Within r²SCAN+U, Ti₃O₄ (I4₁/a, tetragonal) is found to have a density of 4.16 g/cm3 and an energy relative to competing phases of 75 meV per atom.